DFT results

| crystal | space group | theory | result |
|---|---|---|---|
| Al3Ca4Cu2 | C2/m | r2SCAN | field gradient Vzz (Cu) -2.81 ×10²¹ V/m²; field gradient's asymmetry (Cu) 0.96; quadrupole coupling size (Cu) 15.0 MHz; highest NQR line (Cu) 8.55 MHz |
| Al7La3Ni2 | R-3m | r2SCAN | field gradient Vzz (Ni) 0.58 ×10²¹ V/m²; field gradient's asymmetry (Ni) 0.00; quadrupole coupling size (Ni) 2.26 MHz; highest NQR line (Ni) 1.13 MHz |
| Ni6GaGe | P4/mmm | r2SCAN | field gradient Vzz (Ga) 0.08 ×10²¹ V/m²; field gradient's asymmetry (Ga) 0.00; quadrupole coupling size (Ga) 0.317 MHz; highest NQR line (Ga) 0.158 MHz; field gradient Vzz (Ge) 0.10 ×10²¹ V/m²; field gradient's asymmetry (Ge) 0.00 |
| BMgPd2Rh | P4/mmm | r2SCAN | field gradient Vzz (Mg) 0.50 ×10²¹ V/m²; field gradient's asymmetry (Mg) 0.00; quadrupole coupling size (Mg) 2.39 MHz; highest NQR line (Mg) 0.718 MHz; field gradient Vzz (Rh) -1.95 ×10²¹ V/m²; field gradient's asymmetry (Rh) 0.00 |
| Ge2In6Rh | P-62m | r2SCAN | field gradient Vzz (Rh) 3.32 ×10²¹ V/m²; field gradient's asymmetry (Rh) 0.00; field gradient Vzz (Ge) 3.00 ×10²¹ V/m²; field gradient's asymmetry (Ge) 0.00; quadrupole coupling size (Ge) 14.2 MHz; highest NQR line (Ge) 2.37 MHz |
| FeLa2Ru2 | Immm | r2SCAN | field gradient Vzz (La) 7.11 ×10²¹ V/m²; field gradient's asymmetry (La) 0.32; quadrupole coupling size (La) 35.4 MHz; highest NQR line (La) 7.52 MHz; field gradient Vzz (Fe) -3.73 ×10²¹ V/m²; field gradient's asymmetry (Fe) 0.46 |
| Ca4CuIn3 | P4/mmm | r2SCAN | field gradient Vzz (Cu) -0.55 ×10²¹ V/m²; field gradient's asymmetry (Cu) 0.00; quadrupole coupling size (Cu) 2.95 MHz; highest NQR line (Cu) 1.47 MHz |
| CsHgS2Tl | P2/c | r2SCAN+rVV10 | field gradient Vzz (S) 13.3 ×10²¹ V/m²; field gradient's asymmetry (S) 0.34; quadrupole coupling size (S) 22.3 MHz; highest NQR line (S) 11.4 MHz |